Formula  Symmetry  System  Functional  Remark  (-1/-2) CTL above the VBM [eV]
IGZO  P2/m  defect pair of substitutional N on the O site and a F interstitial defect, compositionally ordered alloy  PBE0  N_O–F_i can rearrange into a lower defect  2.89